{"compound": "Ba6ZrS8(100) surface", "space_group": "Fm-3m, No. 225", "system": "Ba2ZrS4-terminated, with S beneath, from the bulk band edges", "method": "r2SCAN+rVV10", "surface electron affinity (EA) [eV]": 2.44}
{"compound": "MgZnZrO4(001) surface", "space_group": "Imma, No. 74", "system": "Zr2O4-terminated, with Zn beneath, from the bulk band edges", "method": "r2SCAN", "surface electron affinity (EA) [eV]": 2.35}
{"compound": "C16H12CdCl2N4O2(100) surface", "space_group": "C2/c, No. 15", "system": "Cl-terminated, with Cd beneath, from the bulk band edges", "method": "r2SCAN+rVV10", "surface electron affinity (EA) [eV]": 4.45}
{"compound": "CoO8Cl2", "system": "Se substituting for Cl in a sheet, 1 in 6", "method": "HSE06", "remark": "doubtful", "electron affinity (EA) [eV]": 7.70}
{"compound": "FeP3O11(10-1) surface", "space_group": "C2/c, No. 15", "system": "O-terminated, with O beneath, from the bulk band edges", "method": "r2SCAN+U", "surface electron affinity (EA) [eV]": 6.92}
{"compound": "SnHgS2", "space_group": "R-3m", "system": "(11-20) surface, 5.4 Å film", "method": "HSE06", "surface electron affinity (EA) [eV]": 4.08}
{"compound": "NaH3ZnO3(110) surface", "space_group": "P4_2bc, No. 106", "system": "7.6 Å thick", "method": "HSEsol", "surface electron affinity (EA) [eV]": 2.50}
{"compound": "KErTe2(10-11) surface", "space_group": "R-3m, No. 166", "system": "terminated by half a plane of K, with Te beneath, from the bulk band edges", "method": "r2SCAN+rVV10", "remark": "4f levels left out", "surface electron affinity (EA) [eV]": 2.80}
{"compound": "layered perovskite Ca2Nb2O7(100) surface", "space_group": "P2_1, No. 4", "system": "O-terminated, with Nb, O and NbO beneath, from the bulk band edges", "method": "r2SCAN", "surface electron affinity (EA) [eV]": 3.06}
{"compound": "K2PtSb2(010) surface", "space_group": "Cmcm, No. 63", "system": "14.5 Å thick", "method": "r2SCAN+D3(BJ)-ATM", "surface electron affinity (EA) [eV]": 1.90}
{"compound": "Ba2Ti3O8", "space_group": "C2/m", "system": "(110) surface, ending in O over O and BaTi, from the bulk band edges", "method": "HSE06", "surface electron affinity (EA) [eV]": 1.44}
{"compound": "Sn2HfSiO6", "space_group": "R3", "system": "sheet, 2 layers", "method": "HSE06", "remark": "doubtful", "surface electron affinity (EA) [eV]": 2.07}